Computed values

[DFT (r2SCAN)] La-Ni-Pd-Ga compound La2Ni3PdGa4 (space group P-4m2, #115): Re εr at 633 nm wavelength = -6.4, imaginary part of the relative permittivity at 633 nm = 17
[DFT (r2SCAN)] MoPt6Ga (space group P4/mmm): Re εr at 633 nm wavelength = 10, imaginary part of the relative permittivity at 633 nm = 38